First-principles data

When L12 Pt3Lu in Pm-3m is calculated with PBEsol, the DOS near E_F (about ±0.2 eV) is 0.673 states/eV per atom, the mean carrier speed at the Fermi energy is 4.042 10⁵ m/s, the orientationally averaged unscreened plasma frequency is 4.923 eV and the directionally averaged resistivity–mean free path product is 10.23 10⁻¹⁶ Ω m². We ran LDA on orthorhombic Ta2CSi in Pmm2 and found that its DOS near E_F (about ±0.2 eV) is 0.555 states/eV per atom and its mean carrier speed at the Fermi energy is 3.315 10⁵ m/s. When B2 ZrOs is calculated with r²SCAN, the DOS near E_F (about ±0.2 eV) is 0.203 states/eV per atom, the orientationally averaged unscreened plasma frequency is 4.804 eV and the directionally averaged resistivity–mean free path product is 19.99 10⁻¹⁶ Ω m². We ran optB88-vdW on 1T-PtSe2 in P-3m1 and found that its DOS near E_F (about ±0.2 eV) is 0.237 states/eV per atom and its mean carrier speed at the Fermi energy is 3.690 10⁵ m/s.